Calculated properties

## Na3PTe4 [I-43m]
r2SCAN+rVV10 results
reflectivity at 450 nm: 32 %
reflectivity at 550 nm: 30 %
reflectivity at 633 nm: 29 %
reflectivity at 650 nm: 29 %

## La4NS3Cl3 [P63mc], at T = 300 K
r²SCAN results
median phonon MFP for thermal transport: 19 nm
median v_g (heat carriers): 1.9 km/s
median lifetime of heat-carrying phonons: 8.2 ps

## GdCo5P3 [Pnma]
r²SCAN results
formation energy per atom: -0.75 eV per atom

## Hf2ON2 [I4/mmm]
r²SCAN results
static dielectric constant ε_0: 12.1

## K3CrPu3S8 [R-3m]
r2SCAN+rVV10 results
density of electronic states at ε_F: 0.51 per eV per atom

## crystalline TaAlN2 on amorphous HfO2
r2SCAN with HSE06 band edges results
remark: a learned potential made the glass; doubtful
p-type SBH: 4.184 eV

## CsAg3S2 [C2/m], mobile electrons
r2SCAN+SOC results
remark: The undoped crystal's own electrons and holes change the coefficient by 10 μV/K or more up to 10¹⁸ per cm³ at 900 K, and the second set's often at heavier doping and lower temperature too. Those values hang on the gap, and on giving electrons and holes the same relaxation time. r2SCAN usually makes a gap too narrow. HSE06 gives these bands a gap of 1.31 eV
peak relaxation-time-normalized power factor at 300 K: 2.0 ×10¹⁰ W/(m K² s)
peak relaxation-time-normalized power factor at 600 K: 5.4 ×10¹⁰ W/(m K² s)
peak relaxation-time-normalized power factor at 900 K: 9.4 ×10¹⁰ W/(m K² s)

## low-temperature monoclinic BaBiO3 [P21/c], (1 1 1) facet
r²SCAN results
surface ionization potential (IP): 4.99 eV

## HgCd(CO3)2 [C2/c]
r²SCAN results
principal component of the electric field gradient at the cadmium site: 3.35 ×10²¹ V/m²
asymmetry parameter η of the Cd EFG tensor: 0.37
asymmetry parameter η of the C EFG tensor: 0.13

## Li2CaPbBr6 [R3]
r2SCAN+rVV10 results
effective mass of holes in the a–b plane: 1.8 m₀
m_h* (∥ c): 3.3 m₀

## KNaCeF6 [P-3]
r²SCAN results
electron effective mass for density of states calculations: 23 m₀
effective density of states at the conduction band edge at 300 K: 2.8e+21 cm⁻³
splitting between the lowest and second-lowest conduction bands: 0.00 eV
hole effective mass m_p*: 14 m₀
m_dh*: 24 m₀
effective density of states in the valence band at 300 K: 2.9e+21 cm⁻³

## Ir2ZrGe [Cmcm]
r²SCAN results
mean Ir Bader volume: 19.8 Å³
mean Zr Bader volume: 12.7 Å³
mean Ge Bader volume: 12.6 Å³

## Ba4AlNbO8 [Cmmm]
r2SCAN shifted to the HSE06 gap results
refractive index n_a at 589 nm: 2.08
refractive index for 589 nm light polarised parallel to the b-axis: 2.06
refractive index along the c axis at 589 nm: 2.07

## MnCo2 [C2/m]
r2SCAN+SOC results
spin contribution to the magnetization: 2.35 T

## BeHgZn2S4 [R3m], -0.75% uniaxial strain along [1-100]
r²SCAN results
lowest zone-centre optic mode frequency (negative when imaginary): 28.13 cm-1
average electronic part of the relative permittivity: 6.019
n_∞ (orientational average): 2.453

## Ba3P4O13 [P1]
r²SCAN results
shear modulus μ: 25.0 GPa
Young's modulus E: 65.0 GPa
Poisson coefficient: 0.30
calculated density: 4.05 g/cm³
bulk modulus −V(∂P/∂V): 51.4 GPa
A^U: 1.5
experimental value: Ba3P4O13 (phase not stated): density = 4.1 g/cm³ (Eu-doped)

## Co2GaGe [P4/mmm]
r²SCAN results
reflectance dip wavelength: 720 nm
reflectivity at the dip: 42 %

## YScAlN3 [P3m1], -1.6% [1-100] uniaxial strain
N12 results
volume: 11.0 Å³ per atom

## Bi2CuInO6 [P2/m]
r2SCAN+rVV10 results
total magnetic moment per atom: 0.00 μB per atom

## AcAgOSe [P4/nmm]
WC results
theoretical energy band gap: 0.85 eV

## CoFeB2 [Amm2]
MACE-MPA-0 (machine-learned potential) results
lowest zone-centre optic mode frequency (negative when imaginary): 221.2 cm-1

## Pnma GeS(100) on I-42d AgInS2(110)
r2SCAN+rVV10 results
work of interfacial separation: 0.358 J/m²
shortest nearest-neighbor distance across the interface: 2.56 Å
potential step due to the interface dipole: -0.558 eV

## PbSnO3/PbZrO3 interface, pseudomorphic on NdScO3(001)
a dielectric-dependent hybrid+SOC results
valence band lineup (PbSnO3 measured from PbZrO3): -0.297 eV
theoretical band gap E_g of PbSnO3: 3.064 eV
theoretical band gap E_g of PbZrO3: 3.316 eV

## Co2Ni [Cmcm]
r²SCAN results
formation energy per atom: -0.01 eV per atom